r²SCAN+D3(BJ) run on C28H12F4N4O2S2 (space group P-1) finished: cell volume (52 atoms) = 569.3 Å³
r²SCAN+rVV10 run on molybdenum(IV) telluride (space group P-6m2) finished: conventional cell volume = 84.84 Å³, number of formula units Z = 1
hybrid DFT (HSE06) run on Cd2HgS4Sn (space group I-4) finished: unit cell volume (16 atoms) = 442.3 Å³
PET-OMat-S (machine-learned potential) run on AuCuIn4 (space group P4/mmm) finished: unit cell volume (6 atoms) = 139.5 Å³, volume per atom = 23.24 Å³
TPSS run on CoNi2PtSi4 (space group Pm) finished: unit cell volume = 100.6 Å³, number of atoms in the cell = 8, volume per atom = 12.57 Å³
DFT (r2SCAN) run on CaF5Sb (space group Pbcm) finished: cell volume = 386.7 Å³, number of formula units Z = 4
PBEsol+D3(BJ) run on Ba2GeAs2 (space group P21/c) finished: unit cell volume (20 atoms) = 584.1 Å³, volume per atom = 29.21 Å³
DFT-PBEsol run on Ag2Au7Cu (space group Pm) finished: unit cell volume (10 atoms) = 164.1 Å³
DFT (r2SCAN) run on Mg4Al6O12S (space group I-43m) finished: volume of the conventional unit cell = 621.9 Å³, number of formula units Z = 2, volume per atom = 13.52 Å³
MACE-MPA-0 (machine-learned potential) run on Ag2Br2Cl2Hg (space group C2) finished: cell volume (Z = 2) = 464.2 Å³, volume per atom = 33.16 Å³
DFT (r2SCAN) run on NbO-type tungsten mononitride finished: cell volume V (Z = 3) = 68.94 Å³, volume per atom = 11.49 Å³
DFT (r2SCAN) run on B2Co2Sr (space group I4/mmm) finished: unit-cell volume = 136.3 Å³, number of atoms in the cell = 10
r²SCAN+rVV10 run on ClHHfTe (space group R3m) finished: volume of the unit cell (hexagonal axes, 12 atoms) = 235.9 Å³
DFT-PBE run on CrSi3Tb2 (space group P63/mmc) finished: volume of the conventional unit cell = 463.2 Å³, number of formula units Z = 4
rev-vdW-DF2 run on Se6SnVZr (space group P3m1) finished: unit-cell volume = 213.8 Å³, number of formula units Z = 1
r²SCAN+rVV10 run on Ba2BiSbO6 (space group R-3) finished: unit cell volume (hexagonal axes) = 468.3 Å³, number of formula units Z = 3